Calculated properties

formula & symmetry & method & relative contribution of acoustic modes to the resistivity of holes, to the nearest 5% [%] & hole momentum relaxation time [fs] & μh along c (tetragonal, trigonal or hexagonal) [cm² V⁻¹ s⁻¹] & hole mobility along the highest-mobility axis (full matrix elements) [cm² V⁻¹ s⁻¹] & p-type Seebeck coefficient magnitude predicted by that model for 10¹⁸ carriers/cm³ [uV/K] & valence-band DOS mass m*_DOS based on HSE06 band energies [m_e] \\
\hline
corundum-type In2O3 & R-3c & PBEsol, with HSE06's band energies & 5 & 7 & 5 & 5 & 770 & 16.80 \\